Computed values

compound, symmetry, case, method, result
cristobalite-type BAsO4, I-4, -, DFT (r2SCAN), "lattice thermal conductivity along the most conductive direction at 300 K (BTE, r2SCAN) 42.59 W m-1 K-1"
rhombohedral AgBe2AlO4, R-3m, temperature: 300, DFT (r2SCAN), "lattice thermal conductivity along the most conductive direction at 300 K (BTE, r2SCAN) 85.32 W m-1 K-1; average LTC at 300 K excluding isotope scattering, from r2SCAN Boltzmann transport calculations 67.26 W m-1 K-1; r2SCAN BTE 4ph share of heat-carrying phonon scattering at T = 300 K 7.0 %; Λ_50 at 300 K (phonon BTE, r2SCAN) 41.1 nm; lattice contribution to the thermal conductivity along a at 300 K (Boltzmann transport, r2SCAN functional) 85.32 W m-1 K-1; κ_ph(300 K) parallel to b from the Peierls–Boltzmann equation at the r²SCAN level 85.32 W m-1 K-1"
tetragonal Al4C2SeS, I-4, -, DFT (r2SCAN), "lattice thermal conductivity along the most conductive direction at 300 K (BTE, r2SCAN) 34.96 W m-1 K-1"
BaGe2O5, Cmce, -, DFT (r2SCAN), "lattice thermal conductivity along the most conductive direction at 300 K (BTE, r2SCAN) 6.52 W m-1 K-1"
tetragonal MgAl2SiP4, I-4, temperature: 300, r2SCAN+rVV10, "lattice thermal conductivity along the most conductive direction at 300 K (BTE, r2SCAN) 45.13 W m-1 K-1; average LTC at 300 K excluding isotope scattering, from r2SCAN Boltzmann transport calculations 43.86 W m-1 K-1; r2SCAN BTE 4ph share of heat-carrying phonon scattering at T = 300 K 7.4 %; Λ_50 at 300 K (phonon BTE, r2SCAN) 234.0 nm; lattice contribution to the thermal conductivity along a at 300 K (Boltzmann transport, r2SCAN functional) 45.13 W m-1 K-1; κ_ph(300 K) parallel to b from the Peierls–Boltzmann equation at the r²SCAN level 45.13 W m-1 K-1"
triclinic Mg4TiN4, P-1, -, DFT (r2SCAN), "lattice thermal conductivity along the most conductive direction at 300 K (BTE, r2SCAN) 14.62 W m-1 K-1"
MgBeS2, I-42d, -, DFT (r2SCAN), "lattice thermal conductivity along the most conductive direction at 300 K (BTE, r2SCAN) 25.52 W m-1 K-1"
cubic Mg6SiO8, Fm-3m, temperature: 300, DFT (r2SCAN), "lattice thermal conductivity along the most conductive direction at 300 K (BTE, r2SCAN) 16.97 W m-1 K-1; average LTC at 300 K excluding isotope scattering, from r2SCAN Boltzmann transport calculations 17.52 W m-1 K-1; r2SCAN BTE 4ph share of heat-carrying phonon scattering at T = 300 K 3.2 %; Λ_50 at 300 K (phonon BTE, r2SCAN) 41.8 nm; lattice contribution to the thermal conductivity along a at 300 K (Boltzmann transport, r2SCAN functional) 16.97 W m-1 K-1; κ_ph(300 K) parallel to b from the Peierls–Boltzmann equation at the r²SCAN level 16.97 W m-1 K-1"
tetragonal B2AsP, I-42d, temperature: 300, DFT (r2SCAN), "lattice thermal conductivity along the most conductive direction at 300 K (BTE, r2SCAN) 261.54 W m-1 K-1; average LTC at 300 K excluding isotope scattering, from r2SCAN Boltzmann transport calculations 269.69 W m-1 K-1; r2SCAN BTE 4ph share of heat-carrying phonon scattering at T = 300 K 3.2 %; Λ_50 at 300 K (phonon BTE, r2SCAN) 725.8 nm; lattice contribution to the thermal conductivity along a at 300 K (Boltzmann transport, r2SCAN functional) 257.09 W m-1 K-1; κ_ph(300 K) parallel to b from the Peierls–Boltzmann equation at the r²SCAN level 257.09 W m-1 K-1"
monoclinic Sn2TeSe, P21/c, -, r2SCAN+rVV10, "lattice thermal conductivity along the most conductive direction at 300 K (BTE, r2SCAN) 1.52 W m-1 K-1"
monoclinic LuOSe, C2/m, temperature: 300, DFT (r2SCAN), "lattice thermal conductivity along the most conductive direction at 300 K (BTE, r2SCAN) 9.42 W m-1 K-1; average LTC at 300 K excluding isotope scattering, from r2SCAN Boltzmann transport calculations 8.63 W m-1 K-1; r2SCAN BTE 4ph share of heat-carrying phonon scattering at T = 300 K 5.8 %; Λ_50 at 300 K (phonon BTE, r2SCAN) 26.8 nm; lattice contribution to the thermal conductivity along a at 300 K (Boltzmann transport, r2SCAN functional) 9.38 W m-1 K-1; κ_ph(300 K) parallel to b from the Peierls–Boltzmann equation at the r²SCAN level 8.44 W m-1 K-1"
tetragonal Ba2ZnN2, I4/mmm, -, DFT (r2SCAN), "lattice thermal conductivity along the most conductive direction at 300 K (BTE, r2SCAN) 3.27 W m-1 K-1"
tetragonal ZnBeTe2, P-4m2, -, r2SCAN+rVV10, "lattice thermal conductivity along the most conductive direction at 300 K (BTE, r2SCAN) 22.62 W m-1 K-1"
SrNb8O14, Pbam, -, DFT (r2SCAN), "lattice thermal conductivity along the most conductive direction at 300 K (BTE, r2SCAN) 5.05 W m-1 K-1"
tetragonal CaTiPd2Bi2, I-42d, temperature: 300, DFT (r2SCAN), "lattice thermal conductivity along the most conductive direction at 300 K (BTE, r2SCAN) 3.50 W m-1 K-1; average LTC at 300 K excluding isotope scattering, from r2SCAN Boltzmann transport calculations 3.42 W m-1 K-1; r2SCAN BTE 4ph share of heat-carrying phonon scattering at T = 300 K 6.0 %; Λ_50 at 300 K (phonon BTE, r2SCAN) 59.1 nm; lattice contribution to the thermal conductivity along a at 300 K (Boltzmann transport, r2SCAN functional) 3.50 W m-1 K-1; κ_ph(300 K) parallel to b from the Peierls–Boltzmann equation at the r²SCAN level 3.50 W m-1 K-1"
Nd2PdPtO5, P42/m, -, DFT (r2SCAN), "lattice thermal conductivity along the most conductive direction at 300 K (BTE, r2SCAN) 8.26 W m-1 K-1"
rhombohedral Zn3In2Se6, R3, -, DFT (r2SCAN), "lattice thermal conductivity along the most conductive direction at 300 K (BTE, r2SCAN) 4.37 W m-1 K-1"
monoclinic Cs2HgZn2SiTe6, C2/c, temperature: 300, r2SCAN+rVV10, "lattice thermal conductivity along the most conductive direction at 300 K (BTE, r2SCAN) 0.47 W m-1 K-1; average LTC at 300 K excluding isotope scattering, from r2SCAN Boltzmann transport calculations 0.39 W m-1 K-1; r2SCAN BTE 4ph share of heat-carrying phonon scattering at T = 300 K 15.9 %; Λ_50 at 300 K (phonon BTE, r2SCAN) 21.8 nm; lattice contribution to the thermal conductivity along a at 300 K (Boltzmann transport, r2SCAN functional) 0.42 W m-1 K-1; κ_ph(300 K) parallel to b from the Peierls–Boltzmann equation at the r²SCAN level 0.47 W m-1 K-1"
rhombohedral Au7InGa3Rh3O14, R3, -, DFT (r2SCAN), "lattice thermal conductivity along the most conductive direction at 300 K (BTE, r2SCAN) 19.77 W m-1 K-1; r2SCAN lattice thermal conductivity for 50 nm grains normalized to the bulk value at 300 K 36 %"